1. Na2NpSe3 [C2/m]: r2SCAN+rVV10 shortest Np–Se bond length 2.83 Å, shortest Na–Se bond length 2.91 Å
2. Ba2CaIn2O6 [#139]: r2SCAN rigidity modulus 45.4 GPa, Young's modulus 120 GPa, Poisson's ratio 0.32, ρ_calc 6.05 g/cc, bulk modulus of elasticity 107 GPa, A^U 1.1
3. Sc3Si5(10-10) slab [#189]: r2SCAN electron work function 4.4 eV
4. FeGa2O4 [I41/amd]: r2SCAN+U shifted to the HSE06 gap ordinary index n_o at 589 nm (E ⊥ c) 1.98, n_c(589 nm) 1.96
5. V2SiTe4 [#2]: r2SCAN+rVV10 sliding energy barrier 1.80 meV/Å²
6. Ca2Co12As7 [P-6]: r2SCAN second-order elastic constant C11 263 GPa, second-order elastic constant C12 106 GPa, second-order elastic constant C13 87.4 GPa, second-order elastic constant C33 226 GPa, second-order elastic constant C44 83.6 GPa
7. Ba3WO6 [#148], holes: r2SCAN + spin-orbit coupling (remark: The holes are so heavy that they may hop rather than move in bands, which the calculation assumes) Seebeck coefficient S at T = 300 K and doping concentration 1e+18 cm⁻³ 779 μV K⁻¹, Seebeck coefficient S at T = 300 K and doping concentration 1e+19 cm⁻³ 580 μV K⁻¹, Seebeck coefficient S at T = 300 K and doping concentration 1e+20 cm⁻³ 382 μV K⁻¹, Seebeck coefficient S at T = 300 K and doping concentration 1e+21 cm⁻³ 184 μV K⁻¹
8. Y7Cu2Te2 [Imm2]: r2SCAN second-order elastic constant C44 28.7 GPa, second-order elastic constant C55 31.5 GPa, second-order elastic constant C66 44.6 GPa
9. ScFe4Al8(110) slab [#139], 2 Al termination above 2 Al and ScFe2: r2SCAN electron work function 4.5 eV
10. Mn22GeC6 [P-1]: r2SCAN zz component of the Ge electric-field-gradient tensor in its principal axis system 1.38 ×10²¹ V/m², quadrupole asymmetry parameter for germanium 0.66, Ge quadrupolar coupling constant C_Q (absolute value) 6.54 MHz, highest Ge NQR frequency 1.05 MHz
11. Pb2CdUO6 [#14]: r2SCAN + spin-orbit coupling undoped Seebeck coefficient along the best-conducting direction at 900 K 916 μV K⁻¹, S (undoped, second-best conducting axis, 900 K) 933 μV K⁻¹, Seebeck coefficient S of the undoped material at 900 K along the principal axis of lowest conductivity 794 μV K⁻¹
12. AgCuIn2S4 [#121], Ag-on-Cu antisite defect, in the growth that favours it most: r2SCAN with HSE06 band edges defect formation energy at mid-gap 0.18 eV
13. PbSn3Cl8 [#221]: r2SCAN+rVV10 number of 3p electrons per chlorine atom in filled states 5.5, occupied Cl 3p band center relative to the valence band maximum -2.28 eV
14. 3R-TaS2: r2SCAN polarization-dependent reflectance difference (633 nm) 7 points
15. Ho2O2Se [P-3m1], at 600 K: r2SCAN median phonon mean free path for heat conduction 20 nm, median group velocity of heat-carrying phonons 2.3 km/s, κ-weighted median phonon relaxation time 9.1 ps
16. Cd2Zn3S4Se [#119]: PBEsol bulk modulus K 69 GPa
17. CdZn2O3 [#156]: MACE-MPA-0 (machine-learned potential) (remark: without LO-TO splitting) maximum zone-center phonon frequency (no LO-TO splitting) 544 cm-1
18. YS2 [#71]: HSEsol median of the optical transition energies 6.427 eV
19. Tutton salt Tl2Mg(SeO4)2·6H2O: r2SCAN average electron effective mass 1.20 mₑ
20. pre-perovskite PbTiO3, Ti vacancy: r2SCAN with HSE06 band edges number of unpaired electrons per defect of charge +2 0.00, number of unpaired electrons per defect of charge 0 2, number of unpaired electrons per defect of charge -2 0.00, number of unpaired electrons per defect of charge -4 0.00
21. Cu3ScS3 [#148], at 300 K: r2SCAN κ_ph 1.3 W m-1 K-1, isotope-pure lattice thermal conductivity (LTC) 1.3 W m-1 K-1, lattice thermal conductivity of a polycrystal with 100 nm grains 1.0 W m-1 K-1, lattice thermal diffusivity 0.54 mm²/s, C_V 2.36 MJ/(m³ K), heat-capacity-weighted anharmonic linewidth-to-frequency ratio in percent 6.8
22. Ni2TiAl [Fm-3m]: vdW-DF2 net magnetic moment μ 0.0 μ_B/atom
23. Hg4CdAs2I4 [P21]: r2SCAN+rVV10 E_f -0.3 eV/atom
24. Ti4RhCu [#65]: r2SCAN ε_2^inter(3 eV) 11, ε_2^inter(5 eV) 9.4
25. RhIrO4 [#65]: r2SCAN net magnetic moment μ 0.0 μ_B/atom
26. YPt2In2 [#129]: r2SCAN ε_2^inter(0.5 eV) 61, ε_2^inter(0.75 eV) 54, ε_2^inter(1 eV) 35, ε_2^inter(1.25 eV) 30, ε_2^inter(1.5 eV) 26, ε_2^inter(2 eV) 12
27. P63mc BeO(0001)A on P42/m La2Pd2O5(110): r2SCAN+rVV10 W_sep 1.60 J/m^2, minimum distance across the interface d_min 1.64 Å, interface dipole (ID) 1.59 eV
28. MgMoO4·H2O [#2], substitutional Al impurity at the Mg site: r2SCAN with HSE06 band edges (remark: further charges may be stable) full width at half maximum of the emission band at 300 K for hole capture at charge 0 0.55 eV
29. amorphous ZrO2, interstitial Cu: HSE06 (remark: this method missed its lab check; a learned potential made the glass; only 2 of 6 sites gave a value) σ of the vertical level E − E_V over sites, q = 0 → -1 0.01 eV
30. Sb(SH)S [#62]: r2SCAN+rVV10 shifted to the HSE06 gap long-wavelength index of refraction 2.89, electronic part of the relative permittivity (ε_el) 8.35, RI at 589 nm 3.22, long-wavelength birefringence 0.489, birefringence at 589 nm 0.707, threshold energy for direct absorption of 1 per micrometer 2.79 eV
31. Pt2ZnSi2 [#12]: HISS lowest Γ-point phonon frequency excluding acoustic modes (imaginary reported as negative) 63.34 cm-1
32. BaAg2SiTe2Se2 [#5]: r2SCAN+rVV10 shifted to the HSE06 gap long-wavelength index of refraction 2.73, electronic part of the relative permittivity (ε_el) 7.47, RI at 589 nm 3.06, long-wavelength birefringence 0.207, birefringence at 589 nm 0.289, threshold energy for direct absorption of 1 per micrometer 2.10 eV